Computed values

compound; symmetry; functional; remark; result
tetragonal KCoO2; P4/nmm; r2SCAN; -; net magnetic moment 0.00 μB per formula unit
Hf2NbMn8Al; P3m1; r2SCAN; -; total magnetic moment 5.09 μB per formula unit
monoclinic ZnP6ON10; C2/m; r2SCAN+rVV10; -; total spin moment 0.00 μB per formula unit
orthorhombic Rb2Sn2O3; Pnma; r2SCAN; -; magnetic moment 0.00 μB per formula unit
monoclinic EuCu(CO3)2; C2/c; r2SCAN; -; magnetic moment 6.0 μB per formula unit
orthorhombic Ag2O3; Fdd2; r2SCAN; -; net moment 0.00 μB/formula unit
monoclinic Sr7PdRh8Te8O48; C2; r2SCAN; the magnetic order is undecided; magnetic moment per formula unit 2.00 μB
orthorhombic Ba2As; Cmc21; r2SCAN+rVV10; -; net moment per formula unit 0.00 μB